RbGeH (P21/m) was studied in r2SCAN+rVV10, where its electron effective mass along [010] equals 0.088 m_e, its electron effective mass m$_{e}$* at 13° from the (001) normal equals 0.28 m_e and its electron effective mass along a direction 13° from [100] equals 1.4 m_e.

Within vdW-DF3-opt2, chalcopyrite silver gallium diselenide (I-42d) is found to have a bulk modulus B of 55 GPa. Measurements on AgGaSe2 (I-42d) find a bulk modulus of 54.8 GPa (chalcopyrite).

Within r2SCAN with HSE06 band edges, a Sb-for-Sn substitution (Sb$_{\mathrm{Sn}}$) in half-Heusler zirconium nickel stannide (at the chemical potential limit most favorable to the defect) (remark: further charges may be stable; Its formation energy is below zero at every Fermi level, so either the crystal takes up this defect in bulk, or a competing phase that would limit it isn't listed) is found to have a midgap formation energy of -0.74 eV.

Sr2ZnGe2OS6 (P-421m) was studied in DFT (r2SCAN), where its r2SCAN band gap without spin-orbit coupling equals 2.87 eV. In experiments on it, the band gap is 3.3 eV (tetragonal).

Within hybrid DFT (HSE06), triclinic In$_{2}$Y$_{2}$SeS$_{5}$ (P1) is found to have a calculated band-gap energy of 2.27 eV.

MnHfSnO6 (P42nm) (at 600 K) was studied in r2SCAN+U, where its κ$_{L}$ equals 6.8 W m-1 K-1, its phonon thermal conductivity of the isotopically pure crystal equals 6.8 W m-1 K-1, its lattice thermal conductivity of a polycrystal with 100 nm grains equals 4.8 W m-1 K-1, its lattice heat diffusivity equals 2.0 mm²/s, its constant-volume volumetric heat capacity ρc_v equals 3.37 MJ/(m³ K) and its heat-capacity-weighted anharmonic linewidth (% of frequency) equals 2.6.

Al 2p core electrons in Sr-celsian (strontium aluminosilicate) (C2/c) (reference: aluminium, in space group 225) was studied in DFT (r2SCAN), where its E$_{B}$ referred to the valence-band maximum (VBM) equals 71.63 eV, its core-electron binding energy shift (ΔCEBE) equals -1.07 eV, its initial-state core-level shift equals -3.99 eV and its screening contribution to the core-level shift equals 2.92 eV.

Within hybrid DFT (HSE06), triclinic disodium calcium diphosphate (0 1 1) (P-1) (Ca termination above 2 O, from the bulk band edges) is found to have a surface EA of -0.35 eV.

Within optB86b-vdW, orthorhombic CuPrCsTe$_{3}$ (Cmcm) (remark: 4f moments left out) is found to have a net spin moment of 0.00 μB per atom.

Within r2SCAN+SOC, hexagonal Hf$_{4}$Si$_{2}$GeZn (P-6m2) is found to have an enthalpy of formation of -0.37 eV/atom.

monoclinic Mn$_{2}$ScYSi$_{2}$C (Cm) was studied in DFT (r2SCAN), where its density of states at the Fermi energy equals 0.47 per eV per atom.

Within DFT (r2SCAN), V5Ge (P42/mmc) is found to have a bulk modulus B of 192 GPa.

Within DFT (r2SCAN), tetragonal ordered Cd$_{0.2}$Zn$_{0.8}$O (I4/mmm) is found to have an enthalpy of formation of -1.29 eV/atom.

rhombohedral Ga$_{4}$CdSb$_{4}$S (R3m) was studied in HSE06 with spin–orbit coupling, where its undoped a-axis Seebeck coefficient at 300 K equals -79 μV/K, its undoped a-axis Seebeck coefficient at 600 K equals -77 μV/K, its undoped a-axis Seebeck coefficient at 900 K equals -87 μV/K, its thermoelectric power of the undoped crystal parallel to the c axis at 300 K equals -1025 μV/K, its thermoelectric power of the undoped crystal parallel to the c axis at 600 K equals -572 μV/K and its thermoelectric power of the undoped crystal parallel to the c axis at 900 K equals -423 μV/K.

Within PET-OMat-S (machine-learned potential), Co4AgRu5 (P4/mmm) is found to have a bulk modulus B of 209 GPa.

Within DFT (r2SCAN), cubic AlRhRuSc (F-43m) is found to have a Sc 3d contribution to N(E$_{F}$) in states per eV per Sc atom of 0.42, a Ru 4d contribution to N(E$_{F}$) in states per eV per Ru atom of 0.77, a Rh 4d contribution to N(E$_{F}$) in states per eV per Rh atom of 0.32 and an Al 3p contribution to N(E$_{F}$) in states per eV per Al atom of 0.39.

Within r2SCAN+rVV10, monoclinic NpY$_{2}$Tl$_{3}$S$_{6}$ (C2/m) is found to have an average Bader charge of Tl of 0.61 e, an average Bader charge of Y of 2.01 e, an average Bader charge of Np of 1.89 e and an average Bader charge of S of -1.29 e.

monoclinic Rh$_{8}$Ru$_{2}$V (C2/m) was studied in DFT (r2SCAN), where its V 3d electron count per atom (filled states) equals 3.7, its occupied V 3d band centre relative to E$_{F}$ equals -2.32 eV, its Ru 4d electron count per atom (filled states) equals 7.1, its occupied Ru 4d band centre relative to E$_{F}$ equals -3.08 eV, its Rh 4d electron count per atom (filled states) equals 8.2 and its occupied Rh 4d band centre relative to E$_{F}$ equals -3.17 eV.

Within DFT (r2SCAN), monoclinic Au$_{4}$Mg$_{2}$Sr$_{3}$ (C2/m) is found to have an enthalpy of formation of -0.70 eV/atom.

A C–Nb defect pair (C$_{\mathrm{S}}$–Nb$_{\mathrm{W}}$) in 2H-tungsten disulphide (P6$_{3}$/mmc) was studied in hybrid DFT (HSE06), where its binding energy E$_{b}$ (E$_{F}$ at the VBM, energy released on pairing) equals -0.23 eV, its binding energy E$_{b}$ (E$_{F}$ at midgap, energy released on pairing) equals -0.45 eV, its binding energy E$_{b}$ (E$_{F}$ at the CBM, energy released on pairing) equals -0.90 eV and its binding energy E$_{b}$ (neutral defects, energy released on pairing) equals -0.23 eV.

Within hybrid DFT (HSE06), tetragonal Pd$_{3}$Fe (P4/mmm) is found to have a calculated band-gap energy of 0.00 eV. Measurements on Pd3Fe (Pm-3m) find a band gap of 0 eV (a metal, no gap).

Sc6Cu2O (P21/c) was studied in DFT (r2SCAN), where its magnitude of e²qQ/h at the O site equals 0.148 MHz and its highest pure quadrupole resonance frequency of oxygen equals 0.041 MHz.

hexagonal VSr$_{3}$N$_{3}$ (P6$_{3}$/m) was studied in DFT (r2SCAN), where its V 3d electron count per atom (filled states) equals 3.5, its DOS-weighted average of E − E$_{VBM}$ over occupied V 3d states equals -2.16 eV, its N 2p electron count per atom (filled states) equals 4.5 and its DOS-weighted average of E − E$_{VBM}$ over occupied N 2p states equals -2.48 eV.

RbKCuF4 (Cmcm) was studied in r2SCAN+U, where its hull distance equals 16 meV atom⁻¹ and its mass density equals 3.88 g/cm³.